First-principles data

At the revPBE level, Mn3Ta2O8 (I41/a) (remark: in its own antiferromagnetic order) shows a total magnetic moment of 0.00 μB/formula unit.
According to HSE06, lithium niobate-type ZnGeO3 has a magnetic moment of 0.00 μB per formula unit.
At the r²SCAN+rVV10 level, Y6Ni2Cu (Immm) shows a magnetic moment of 0.00 μB/formula unit.
According to HSE06, CoInAgCu2 (Cmcm) (remark: another spin order may be lower) has a total spin moment of 1.81 μB/formula unit.
At the r2SCAN level, Ca6N3I2Cl (P-3m1) shows a total spin moment of 0.00 μB/formula unit.
According to r2SCAN, NaPt (R-3m) has a total magnetic moment per formula unit of 0.00 μB.
According to r²SCAN+rVV10, TlTaOI4 (C2) has a net magnetic moment of 0.00 μB per formula unit.
At the r2SCAN level, NiTh2Te6 (Pm) shows a magnetic moment per formula unit of 0.00 μB.
According to r²SCAN+U, CoRu2O4 (Fd-3m) (remark: the magnetic order is undecided) has a magnetic moment of 2.00 μB/formula unit.
According to r2SCAN, YZrSb (I4/mmm) (remark: the magnetic order is undecided) has a total magnetic moment per formula unit of 0.38 μB.
At the HSE06 level, Sc2MnAgC (P4/mmm) (remark: not the ground state) shows a net magnetic moment of 3.07 μB per formula unit.
At the PBE level, FeAlGaF9 (P3m1) (remark: another spin order may be lower) shows a magnetic moment per formula unit of 5.00 μB.
According to r²SCAN+rVV10, Ti3PtP2 (P-6m2) has a magnetic moment of 0.00 μB/formula unit.
According to r2SCAN, EuHf(BO3)2 (R-3) has a total magnetic moment per formula unit of 7.0 μB.
According to r2SCAN, rock-salt VO (Fm-3m) (remark: in its own antiferromagnetic order) has a net magnetic moment of 0.00 μB/formula unit.
At the r²SCAN+rVV10 level, InGa2S4 (P1) shows a total spin moment per formula unit of 0.00 μB.
At the LDA level, ScNb2Mn3 (P4/mmm) (remark: doubtful: the result may owe much to the strain of another method's geometry) shows a magnetic moment per formula unit of 1.30 μB.
At the r2SCAN level, Fe14ZnSi (P4/mmm) shows a total magnetic moment of 35.77 μB per formula unit.
At the r2SCAN level, Hf2CS MAX phase shows a net moment of 0.00 μB per formula unit.
At the HISS level, CoRh6Pt (P4/mmm) (remark: other calculations of this phase find no net moment) shows a net magnetic moment of 3.82 μB/formula unit.
According to r²SCAN+U, BaMn3O4 (C2/m) has a net moment of 0.00 μB per formula unit.
According to SOGGA11, Cu2CrSiSe4 (Fmm2) (remark: another spin order may be lower) has a net magnetic moment of 4.0 μB per formula unit.
According to HSE06, MnV4O5 (C2/m) has a total magnetic moment of 0.00 μB/formula unit.
According to r2SCAN, BeGa2S4 (I-4) has a magnetic moment per formula unit of 0.00 μB.
At the r2SCAN level, Cr5As4 (I4/m) shows a net moment per formula unit of 0.00 μB.
According to r²SCAN+U, Sr2MnHfO6 (I4/m) has a magnetic moment of 0.00 μB per formula unit.
According to r²SCAN+U, CoGeF8 (P21/c) (remark: the magnetic order is undecided) has a net moment per formula unit of 0.00 μB.
At the r²SCAN+rVV10 level, ZrCu6Si2 (P4/mmm) shows a magnetic moment of 0.00 μB per formula unit.
According to r2SCAN, Y4CoSi2 (P-6) has a total magnetic moment of 1.11 μB/formula unit.
According to r²SCAN+rVV10, Y2NbS5 (P1) (remark: the magnetic order is undecided) has a total magnetic moment of 0.00 μB per formula unit.
At the r2SCAN level, ZrNiRhSi2 (I-4m2) shows a net magnetic moment of 0.00 μB per formula unit.
According to r²SCANh, LaAg40Sb7S32 (Cm) has a magnetic moment of 0.00 μB/formula unit.